Calculated properties

Crystal	Symmetry	System	Functional	Remark	Result
stannite-type SnZnCu2Se4	-	tin-site vacancy, in the growth that favours it most	r2SCAN with HSE06 band edges	-	charge-state +2 formation energy (EF at the VB maximum) 2.69 eV; charge-state +1 formation energy (EF at the VB maximum) 2.80 eV; charge-state -1 formation energy (EF at the VB maximum) 3.56 eV; charge-state -2 formation energy (EF at the VB maximum) 3.85 eV; charge-state -3 formation energy (EF at the VB maximum) 5.03 eV
AlGa3N4	Pm, no. 6	native nitrogen interstitial, in the growth that favours it most	r2SCAN with HSE06 band edges	further charges may be stable	charge-state +3 formation energy (EF at the VB maximum) 3.28 eV; charge-state +2 formation energy (EF at the VB maximum) 3.38 eV; charge-state +1 formation energy (EF at the VB maximum) 3.59 eV; charge-state 0 formation energy (EF at the VB maximum) 5.64 eV; charge-state -1 formation energy (EF at the VB maximum) 8.03 eV
wurtzite GaN	P63mc	Li on Ga's site, in the growth that favours it most	r2SCAN with HSE06 band edges	further charges may be stable	charge-state -1 formation energy (EF at the VB maximum) 5.03 eV; charge-state -2 formation energy (EF at the VB maximum) 6.35 eV
Ag5(PO4)Se	P4/nmm	F on O's site, in the growth that favours it most	r2SCAN with HSE06 band edges	-	charge-state +1 formation energy (EF at the VB maximum) -0.40 eV; charge-state 0 formation energy (EF at the VB maximum) 0.93 eV
CaLu2O4	Pnma	Zr on Lu's site, site 4c at 0.08 0.25 0.89, in the growth that favours it most	r2SCAN with HSE06 band edges	further charges may be stable	charge-state +1 formation energy (EF at the VB maximum) -4.25 eV; charge-state 0 formation energy (EF at the VB maximum) 0.48 eV; charge-state -1 formation energy (EF at the VB maximum) 5.91 eV
rutile TiO2	-	iridium-for-titanium substitution, in the growth that favours it most	r2SCAN with HSE06 band edges	further charges may be stable	charge-state -1 formation energy (EF at the VB maximum) 2.56 eV
GaCdSbS	R3m, no. 160	magnesium-for-gallium substitution, in the growth that favours it most	r2SCAN+rVV10 with HSE06 band edges	-	charge-state 0 formation energy (EF at the VB maximum) 1.99 eV; charge-state -1 formation energy (EF at the VB maximum) 2.02 eV
SbAsTeSe2	R3m, no. 160	nitrogen-for-selenium substitution, site 3a at 0 0 0.39, in the growth that favours it most	r2SCAN+rVV10 with HSE06 band edges	-	charge-state 0 formation energy (EF at the VB maximum) 2.85 eV; charge-state -1 formation energy (EF at the VB maximum) 2.85 eV
C4H8Li2O8	P-1	O vacancy, site 2i at 0.47 0.02 0.72, in equilibrium with the phases into which the crystal would decompose	r2SCAN+rVV10 with HSE06 band edges	further charges may be stable	charge-state +2 formation energy (EF at the VB maximum) -0.90 eV; charge-state +1 formation energy (EF at the VB maximum) -0.50 eV; charge-state 0 formation energy (EF at the VB maximum) 0.30 eV
Al6C3N2	R-3m, no. 166	oxygen-for-nitrogen substitution, in the growth that favours it most	r2SCAN with HSE06 band edges	further charges may be stable	charge-state +1 formation energy (EF at the VB maximum) 0.23 eV
ZnAs	Pbca, no. 61	zinc-site vacancy, in the growth that favours it most	r2SCAN with HSE06 band edges	further charges may be stable	charge-state 0 formation energy (EF at the VB maximum) 1.35 eV; charge-state -1 formation energy (EF at the VB maximum) 1.36 eV; charge-state -2 formation energy (EF at the VB maximum) 1.39 eV
BeSiP2	I-42d	interstitial H, in the growth that favours it most	r2SCAN with HSE06 band edges	-	charge-state +1 formation energy (EF at the VB maximum) 0.93 eV; charge-state -1 formation energy (EF at the VB maximum) 3.61 eV